Q: What does HSE06+D3 give for C2HgN2S2 (P21/c)?
A: The calculated density is 3.678 g/cm³, the avg. NN distance r$_{NN}$ is 1.478 Å, the a is 5.989 Å, the unit-cell edge length b is 4.189 Å, the cell length c is 11.40 Å and the cell angle beta (conventional cell) is 90.82 degrees.
When C2HgN2S2 (monoclinic, C2/m) is measured, the density is 3.73 g/cm³.

Q: What does r²SCAN give for ScPaV$_2$O$_8$ (I$\bar{4}$, no. 82)?
A: The Curie transition temperature is 56 K, the MFA critical temperature T$_c$ is 70 K, the θ$_{CW}$ is 70 K, the bandwidth of the spin-wave dispersion is 53 meV, the spin-wave stiffness is 137 meV Å² and the A$_{exch}$ is 0.81 pJ/m.